Formula, Symmetry, System, Functional, Remark, Result
Li2O (lithium oxide), Pnma, at 16 GPa, PBEsol, -, conduction-band effective mass 1.00 m0
CuMnVS4 (copper manganese vanadium sulfide), Imma, -, HSE06, -, calculated bandgap 0.00 eV
Zn2As2O7, C2/c, "Cl-on-O substitution (Cl_O), site 8f at 0.05 0.35 0.44", HSE06, -, (1+/1−) level relative to the valence band maximum 2.87 eV; (1+/1−) level's depth below the conduction band minimum 1.33 eV
Bi3ScSe6 (bismuth scandium selenide), P2_1/m, "(001) surface, Se-terminated, with Se, Bi and Bi beneath", r²SCAN+rVV10, -, surface energy per unit area 0.39 J m⁻²
Ba2PdZn3, Fmmm, -, r2SCAN, -, optical absorption per unit volume of a small spherical particle in water between 400 and 700 nm 34 μm²/μm³; optical absorption per unit volume of a small spherical particle in water between 700 and 1350 nm 6.2 μm²/μm³
CaWF5 (calcium tungsten fluoride), C2/c, -, r²SCAN+U, -, elastic constant C46 -9.5 GPa
Cr2AsO6, P4_2/mnm, -, r²SCAN+U, -, net spin moment 0.56 μ_B/atom
P-3m1 Ti2O(01-11) on F-43m ZnS(110), -, -, r²SCAN+rVV10, this method failed a lab check: work of separation, W_sep 1.64 J m⁻²